crystal & space group & method & average LO phonon energy [meV] \\
\hline
TlHoTe2 & R-3m & r²SCAN+rVV10 and r²SCAN & 16 \\
cubic BP & - & r2SCAN meta-GGA & 102 \\
CaMgNiH4 & P213 & r2SCAN meta-GGA & 33 \\
MgSb$_{2}$O$_{6}$ & P4$_{2}$/mnm, no. 136 & r2SCAN meta-GGA & 78 \\
CaLaAsSe & R3m, no. 160 & r²SCAN+rVV10 and r²SCAN & 27 \\
2-MnP$_{4}$ & P$\bar{1}$, no. 2 & r2SCAN meta-GGA & 50 \\
Sr2SeS & R-3m & r²SCAN+rVV10 and r²SCAN & 31 \\
AlSe & P-6m2 & r²SCAN+rVV10 and r²SCAN & 42 \\